Calculated properties

Cu<sub>2</sub>SnS<sub>3</sub> (Cmc2<sub>1</sub>), mobile holes (h⁺); r2SCAN+SOC (remark: The undoped crystal's own electrons and holes change the coefficient by 10 μV/K or more up to 10¹⁹ per cm³ at 300 K, up to 10²⁰ at 600 K and up to 10²⁰ at 900 K, and the second set's often at heavier doping and lower temperature too. Those values, of which some even have their sign reversed, hang on the gap, and on giving electrons and holes the same relaxation time. r2SCAN usually makes a gap too narrow. HSE06 gives these bands a gap of 0.70 eV); highest power factor over relaxation time (300 K) 12 ×10¹⁰ W/(m K² s); highest power factor over relaxation time (600 K) 33 ×10¹⁰ W/(m K² s); highest power factor over relaxation time (900 K) 48 ×10¹⁰ W/(m K² s)